Computed values

| Formula | Symmetry | Theory | Remark | ΔH_mix relative to BaLa2ZnO5 (I4/mcm) and SrLa2ZnO5 (I4/mcm) [meV per atom] |
|---|---|---|---|---|
| tetragonal BaSrLa4Zn2O10 | I422 | HSEsol | doubtful: it includes the strain energy of another functional's geometry | 0.549 |